{"compound": "Fm3̄m RbCl(100) contacted by P4₂/mnm IrO₂(110)", "method": "r2SCAN+rVV10 with HSE06 band edges", "remark": "this method failed a lab check: a barrier's change between two metals on one substrate", "electron barrier [eV]": 3.21, "hole barrier [eV]": 3.09}
{"compound": "MoPtSe2Te2", "space_group": "P-3m1", "method": "rVV10", "formation energy [eV per atom]": -0.17}
{"compound": "Pt₂B", "space_group": "P6₃/mmc, no. 194", "method": "r2SCAN", "volume [Å³ per atom]": 12.8}
{"compound": "Li4CuAl3O8", "space_group": "R-3m", "method": "r2SCAN", "electron mass (in the ab plane) [m_e]": 2.0, "electron mass (along c) [m_e]": 26}